{"compound": "PtAu", "space_group": "R-3m", "method": "AM05", "volume of the unit cell (hexagonal axes, 6 atoms) [Å³]": 94.89, "volume per atom [Å³]": 15.81}
{"compound": "TiCu3Ni2", "space_group": "R3m", "method": "GGA-PBEsol", "volume of the unit cell (hexagonal axes, Z = 3) [Å³]": 213.7, "volume per atom [Å³]": 11.87}
{"compound": "Sn5Co4", "space_group": "C2/m, No. 12", "method": "r²SCAN", "cell volume [Å³]": 1268, "number of formula units Z": 8}
{"compound": "CdMg3S3Se", "space_group": "Amm2", "method": "GGA-PBEsol", "unit-cell volume (16 atoms) [Å³]": 382.6}